{"compound": "monoclinic C₁₃H₁₁NOS", "space_group": "P2₁", "method": "r2SCAN+rVV10", "shortest H–N distance [Å]": 1.02, "shortest C–H distance [Å]": 1.08, "shortest C–O distance [Å]": 1.23, "NN C–C separation [Å]": 1.37, "shortest C–S distance [Å]": 1.71}
{"compound": "trigonal Sr₂Mg₃ZnP₄", "space_group": "P3m1", "method": "LAK", "density [g cm⁻³]": 3.19, "ΔE vs. competing phases [meV per atom]": 1}
{"compound": "monoclinic Sc₃Zn₂Ga₄", "space_group": "C2/m", "method": "r2SCAN meta-GGA", "plasma frequency [eV]": 4.41, "root mean square (RMS) electron velocity on the Fermi surface [×10⁵ m/s]": 5.24, "ρ0λ product [×10⁻¹⁶ Ω m²]": 14.3, "min. plasma freq. [eV]": 4.06, "ħω_p (max) [eV]": 4.86, "ρ0λ along the best axis [×10⁻¹⁶ Ω m²]": 12.3}
{"compound": "rhombohedral NaCd₄P₃", "space_group": "R3̄m", "system": "p-type carriers", "method": "r2SCAN+SOC", "remark": "The undoped crystal's own electrons and holes change the coefficient by 10 μV/K or more up to 10¹⁸ per cm³ at 600 K and up to 10¹⁹ at 900 K, and the second set's often at heavier doping and lower temperature too. Those values, of which some even have their sign reversed, hang on the gap, and on giving electrons and holes the same relaxation time. r2SCAN usually makes a gap too narrow. HSE06 gives these bands a gap of 0.65 eV", "maximum PF/τ at 600 K with a Seebeck coefficient of at least 100 μV/K in magnitude [×10¹⁰ W/(m K² s)]": 17}
{"compound": "triclinic Na₂AsPS₄", "space_group": "P1", "system": "+2% uniaxial strain parallel to [001]", "method": "HSE06 hybrid DFT", "theoretical bandgap energy [eV]": 2.39}
{"compound": "monoclinic TiPdAu₄", "space_group": "P2₁/m", "method": "r2SCAN meta-GGA", "theoretical bandgap energy [eV]": 0.00}
{"compound": "Ag2AuSnSe4", "space_group": "I-42m", "method": "r2SCAN+rVV10", "cell volume per atom [A^3/atom]": 26.5}
{"compound": "trigonal Cr₃SBr₇", "space_group": "P3m1", "method": "r2SCAN+U+rVV10", "effective density of states in the valence band at 300 K [cm⁻³]": 2.6e+20, "energy offset ΔE to the next same-spin valence band [eV]": 0.00, "E_VBM − E_VBM(opposite spin) [eV]": 0.20}